Calculated properties

[r2SCAN] KBeAcF6 [P21/m, monoclinic]: Vzz at the K nucleus = -0.79 ×10²¹ V/m², electric field gradient asymmetry η at the potassium nucleus = 0.66, magnitude of CQ(K) = 1.15 MHz, highest pure quadrupole resonance frequency of potassium = 0.613 MHz, Vzz at the Be nucleus = 0.038 ×10²¹ V/m², electric field gradient asymmetry η at the beryllium nucleus = 0.92
[r2SCAN] CaNi2H6 [P6/mmm, hexagonal]: Vzz at the Ca nucleus = 0.45 ×10²¹ V/m², electric field gradient asymmetry η at the calcium nucleus = 0.00, magnitude of CQ(Ca) = 0.445 MHz, highest pure quadrupole resonance frequency of calcium = 0.095 MHz, Vzz at the Ni nucleus = 9.43 ×10²¹ V/m², electric field gradient asymmetry η at the nickel nucleus = 0.00
[r2SCAN] Ta2CoNi6 [C2/m, monoclinic]: Vzz at the Ta nucleus = 3.09 ×10²¹ V/m², electric field gradient asymmetry η at the tantalum nucleus = 0.08, magnitude of CQ(Ta) = 237 MHz, highest pure quadrupole resonance frequency of tantalum = 50.8 MHz, Vzz at the Co nucleus = -2.93 ×10²¹ V/m², electric field gradient asymmetry η at the cobalt nucleus = 0.74
[r2SCAN] MnCo2GaC [P4/mmm, tetragonal]: Vzz at the Mn nucleus = -11.5 ×10²¹ V/m², electric field gradient asymmetry η at the manganese nucleus = 0.01, magnitude of CQ(Mn) = 91.8 MHz, highest pure quadrupole resonance frequency of manganese = 27.5 MHz, Vzz at the Co nucleus = -3.03 ×10²¹ V/m², electric field gradient asymmetry η at the cobalt nucleus = 0.41
[r2SCAN] Pd5Au2Bi [I4/mmm, tetragonal]: Vzz at the Bi nucleus = -9.94 ×10²¹ V/m², electric field gradient asymmetry η at the bismuth nucleus = 0.00, magnitude of CQ(Bi) = 101 MHz, highest pure quadrupole resonance frequency of bismuth = 16.9 MHz
[r2SCAN] Sc4SnS2 [Cmcm, orthorhombic]: Vzz at the Sn nucleus = 8.17 ×10²¹ V/m², electric field gradient asymmetry η at the tin nucleus = 0.75, Vzz at the S nucleus = -1.32 ×10²¹ V/m², electric field gradient asymmetry η at the sulfur nucleus = 0.50, magnitude of CQ(S) = 2.21 MHz, highest pure quadrupole resonance frequency of sulfur = 1.15 MHz
[r2SCAN+rVV10] Cs3Y3ThTe8 [R-3m, rhombohedral]: Vzz at the Th nucleus = 3.58 ×10²¹ V/m², electric field gradient asymmetry η at the thorium nucleus = 0.00, magnitude of CQ(Th) = 269 MHz, highest pure quadrupole resonance frequency of thorium = 80.7 MHz
[r2SCAN] CaCoGe3 [I4mm]: Vzz at the Ca nucleus = 0.56 ×10²¹ V/m², electric field gradient asymmetry η at the calcium nucleus = 0.00, magnitude of CQ(Ca) = 0.550 MHz, highest pure quadrupole resonance frequency of calcium = 0.118 MHz, Vzz at the Co nucleus = -0.41 ×10²¹ V/m², electric field gradient asymmetry η at the cobalt nucleus = 0.00
[r2SCAN+rVV10] TlAgLaCl5 [C2/c]: Vzz at the Tl nucleus = 9.82 ×10²¹ V/m², electric field gradient asymmetry η at the thallium nucleus = 0.59, Vzz at the Ag nucleus = -5.37 ×10²¹ V/m², electric field gradient asymmetry η at the silver nucleus = 0.27, Vzz at the La nucleus = -6.54 ×10²¹ V/m², electric field gradient asymmetry η at the lanthanum nucleus = 0.72
[r2SCAN] Ru6SiP3 [P21/m, monoclinic]: Vzz at the Si nucleus = -4.47 ×10²¹ V/m², electric field gradient asymmetry η at the silicon nucleus = 0.56
[r2SCAN+rVV10] In2ZrBr6 [P21/c]: Vzz at the In nucleus = -1.61 ×10²¹ V/m², electric field gradient asymmetry η at the indium nucleus = 0.40, magnitude of CQ(In) = 30.0 MHz, highest pure quadrupole resonance frequency of indium = 4.93 MHz, Vzz at the Zr nucleus = -0.55 ×10²¹ V/m², electric field gradient asymmetry η at the zirconium nucleus = 0.76
[r2SCAN] BaCa2Pt9 [R-3m, rhombohedral]: Vzz at the Ba nucleus = 12.3 ×10²¹ V/m², electric field gradient asymmetry η at the barium nucleus = 0.00, magnitude of CQ(Ba) = 70.5 MHz, highest pure quadrupole resonance frequency of barium = 35.2 MHz, Vzz at the Ca nucleus = 0.39 ×10²¹ V/m², electric field gradient asymmetry η at the calcium nucleus = 0.00
[r2SCAN] La8AgSn2 [C2/m, monoclinic]: Vzz at the Ag nucleus = -2.07 ×10²¹ V/m², electric field gradient asymmetry η at the silver nucleus = 0.78, Vzz at the Sn nucleus = 4.54 ×10²¹ V/m², electric field gradient asymmetry η at the tin nucleus = 0.46
[r2SCAN] Sc3Ru3BP2 [P-62m, hexagonal]: Vzz at the Sc nucleus = -1.42 ×10²¹ V/m², electric field gradient asymmetry η at the scandium nucleus = 0.55, magnitude of CQ(Sc) = 7.54 MHz, highest pure quadrupole resonance frequency of scandium = 1.56 MHz, Vzz at the Ru nucleus = 5.31 ×10²¹ V/m², electric field gradient asymmetry η at the ruthenium nucleus = 0.70
[r2SCAN+U] CoSbAsO6 [P-31c, trigonal]: Vzz at the Co nucleus = 8.83 ×10²¹ V/m², electric field gradient asymmetry η at the cobalt nucleus = 0.00, magnitude of CQ(Co) = 89.7 MHz, highest pure quadrupole resonance frequency of cobalt = 19.2 MHz, Vzz at the Sb nucleus = 7.15 ×10²¹ V/m², electric field gradient asymmetry η at the antimony nucleus = 0.00
[r2SCAN+rVV10] C12H12Cl4N2O4 [C2/c, monoclinic]: Vzz at the N nucleus = -10.4 ×10²¹ V/m², electric field gradient asymmetry η at the nitrogen nucleus = 0.05, magnitude of CQ(N) = 5.15 MHz, highest pure quadrupole resonance frequency of nitrogen = 3.93 MHz
[r2SCAN+rVV10] NaHf2Te4 [P2/m, monoclinic]: Vzz at the Na nucleus = -0.44 ×10²¹ V/m², electric field gradient asymmetry η at the sodium nucleus = 0.23, magnitude of CQ(Na) = 1.10 MHz, highest pure quadrupole resonance frequency of sodium = 0.552 MHz
[r2SCAN] ScRh2Si3 [I4/mmm, tetragonal]: Vzz at the Sc nucleus = 1.19 ×10²¹ V/m², electric field gradient asymmetry η at the scandium nucleus = 0.00, magnitude of CQ(Sc) = 6.34 MHz, highest pure quadrupole resonance frequency of scandium = 1.36 MHz
[r2SCAN] Sc5Se2 [C2/c, monoclinic]: Vzz at the Se nucleus = 4.34 ×10²¹ V/m², electric field gradient asymmetry η at the selenium nucleus = 0.50
[r2SCAN] Na5Dy4Si4O16F [I-4, tetragonal]: Vzz at the Si nucleus = 1.24 ×10²¹ V/m², electric field gradient asymmetry η at the silicon nucleus = 0.27, Vzz at the F nucleus = -4.18 ×10²¹ V/m², electric field gradient asymmetry η at the fluorine nucleus = 0.00
[r2SCAN] Li2Ta2O3F6 [P3121, trigonal]: Vzz at the Li nucleus = -0.059 ×10²¹ V/m², electric field gradient asymmetry η at the lithium nucleus = 0.92, magnitude of CQ(Li) = 0.057 MHz, highest pure quadrupole resonance frequency of lithium = 0.033 MHz, Vzz at the Ta nucleus = -4.26 ×10²¹ V/m², electric field gradient asymmetry η at the tantalum nucleus = 0.48
[r2SCAN+rVV10] C3H3CuN2 [P21/c, monoclinic]: Vzz at the Cu nucleus = 7.65 ×10²¹ V/m², electric field gradient asymmetry η at the copper nucleus = 0.35, magnitude of CQ(Cu) = 40.7 MHz, highest pure quadrupole resonance frequency of copper = 20.8 MHz
[r2SCAN] NaCuZrTe2S [C2/m, monoclinic]: Vzz at the Na nucleus = 0.17 ×10²¹ V/m², electric field gradient asymmetry η at the sodium nucleus = 0.70, magnitude of CQ(Na) = 0.416 MHz, highest pure quadrupole resonance frequency of sodium = 0.224 MHz, Vzz at the Cu nucleus = -0.66 ×10²¹ V/m², electric field gradient asymmetry η at the copper nucleus = 0.92
[r2SCAN] TaCo9Al2 [P4/mmm]: Vzz at the Ta nucleus = 2.46 ×10²¹ V/m², electric field gradient asymmetry η at the tantalum nucleus = 0.00, magnitude of CQ(Ta) = 188 MHz, highest pure quadrupole resonance frequency of tantalum = 40.3 MHz, Vzz at the Al nucleus = -0.25 ×10²¹ V/m², electric field gradient asymmetry η at the aluminum nucleus = 0.00